Simulation summary

According to CAM-B3LYP, Cs2Na3LiAsP (No. 6) has a calculated bandgap of 3.35 eV.
According to HISS, the (001) Na2CdSiSe4 surface (No. 121) (film thickness 9.9 Å) has a calculated direct band gap of 0.907 eV.
According to r2SCAN, Pd2Bi (No. 36) has a real part of the dielectric function at 633 nm of -6.5 and a dielectric loss factor ε″ at 633 nm wavelength of 19.
At the r²SCAN+U level, Sr4Ca4Co5Fe3O24 (No. 1) shows a net spin moment of 0.68 μB/atom.
According to r2SCAN, CaCrMnP2 (No. 119) (+1.5% (100) biaxial strain) has a net spin moment of 0.89 μB/atom.
At the r2SCAN level, TaV2Al (No. 123) shows a bulk modulus of 146 GPa.
At the r2SCAN level, MnAuZn (No. 189) shows a hyperbolic bandwidth of 0.00 eV and a ⟨ε2^inter⟩ (800–2500 nm) of 42.
According to r²SCAN shifted to the HSE06 gap with spin–orbit coupling, Sb2TeS2 (No. 160) has a calculated absorption threshold measured from the band-gap energy of 0.02 eV, an energy at which direct absorption first reaches 10 per micrometre of 1.26 eV, an absorption coefficient at 589 nm from direct transitions of 58 per μm and an ideal solar conversion efficiency of a 0.5 micron thick PV cell without phonon-assisted absorption of 23.5 %.
At the r²SCAN with spin–orbit coupling level, Fe5Zn4 (I4/mmm) shows a magnetic anisotropy constant K of 0.46 MJ/m³, a MCA energy of 0.064 meV per magnetic atom, an anisotropy field of 0.85 T, a magnetic hardness parameter κ of 0.56, an upper bound on (BH)_max of 363 kJ/m³ and a spin magnetization of 1.35 T.
According to HSE06, RbBC4N4 (I41/a) has a calculated bandgap of 7.22 eV.
According to r2SCAN, Ba3Sr3PuO8 (No. 166) has a volume per atom of 19.7 Å³/atom.
According to r²SCAN+rVV10, Ba3Ga2Bi4 (No. 15) has a per-atom electron population of the occupied Ba(5p) states of 6.0, a centroid of the occupied Ba 5p PDOS (E_VBM = 0) of -14.28 eV, a per-atom electron population of the occupied Ga(4s) states of 1.2, a centroid of the occupied Ga 4s PDOS (E_VBM = 0) of -6.54 eV, a per-atom electron population of the occupied Ga(4p) states of 2.0 and a per-atom electron population of the occupied Bi(6s) states of 1.7.
At the HSE06 level, InGa2Te3 (No. 12) shows a calculated minimum direct band gap of 1.79 eV.
At the HSE06 level, Na2MoO2F4 (No. 14) shows an ion-clamped dielectric constant of 2.18, a refractive index (RI) of 1.48, a double refraction of 0.068, a sub-bandgap reflectance of 0.037 and an αel of 8.58 Å³ per formula unit.
At the r2SCAN level, CoGeSe (No. 4) shows a bulk modulus divided by modulus of rigidity of 1.35, a longitudinal sound velocity vL of 5.76 km/s, a sound velocity vT (shear mode) of 3.52 km/s, a Debye-averaged speed of sound of 3.88 km/s, a θ_Debye of 461 K and a minimum lattice thermal conductivity κ_min of 1.1 W/(m·K).
According to r2SCAN, KTl2InF6 (I4/m) has a principal component of the electric field gradient at the potassium site of -0.032 ×10²¹ V/m², a quadrupole asymmetry parameter for potassium of 0.00, a modulus of the potassium nuclear quadrupole coupling e²Qq/h of 0.047 MHz, a highest nuclear quadrupole resonance frequency of potassium of 0.024 MHz, a principal component of the electric field gradient at the thallium site of -9.17 ×10²¹ V/m² and a quadrupole asymmetry parameter for thallium of 0.00.
According to HSE06, C6H13N15O5 (No. 2) has a calculated bandgap of 3.91 eV.
According to r²SCAN+rVV10, a BiI3/WSi2N4 van der Waals heterostructure has an E_bind of 13.6 meV/Å^2, a vertical distance between the layers of 3.54 Å and an interface dipole barrier of 0.0611 eV.
At the SCAN level, AuAg2Sn4 (No. 12) (+3% (001) biaxial strain) shows a density of states within about 0.2 eV of the Fermi energy of 0.413 states/eV per atom.
At the r2SCAN level, BaAgGa2Si (No. 44) shows a ρ × λ (worst axis) of 29.3 ×10⁻¹⁶ Ω m².
According to r²SCAN with spin–orbit coupling, hole transport in MgTiF6 (No. 148) (remark: The holes are so heavy that they may hop rather than move in bands, which the calculation assumes) has a maximum PF/τ at 300 K of 24 ×10¹⁰ W/(m K² s), a maximum PF/τ at 600 K of 29 ×10¹⁰ W/(m K² s) and a maximum PF/τ at 900 K of 30 ×10¹⁰ W/(m K² s).
According to r²SCAN+rVV10 with HSE06 band edges, the Sr2TiO4 (001)–Pd (111) interface has an electron Schottky barrier of 1.49 eV.
According to r2SCAN, TlFeS2 (No. 12) (remark: not the ground state; doubtful) has an E_form of -0.35 eV atom⁻¹.
According to r²SCAN+rVV10, ZnCl2 (I-42d) (at 300 K) has a lattice thermal conductivity along the a axis of 0.95 W/(m·K), a lattice thermal conductivity along the b axis of 0.95 W/(m·K) and a κL,c of 1.6 W/(m·K).